Calculated properties

AuRu$_{2}$Y$_{3}$ (#123) was studied in r2SCAN, where its principal component of the electric field gradient at the ruthenium site equals 3.35 ×10²¹ V/m², its quadrupole asymmetry parameter for ruthenium equals 0.00, its magnitude of the Ru quadrupole coupling constant equals 37.3 MHz and its max. NQR freq. (Ru) equals 11.2 MHz.
CSc$_{2}$ZnZr (#123) was studied in r2SCAN, where its principal component of the electric field gradient at the carbon site equals -0.40 ×10²¹ V/m² and its quadrupole asymmetry parameter for carbon equals 0.00.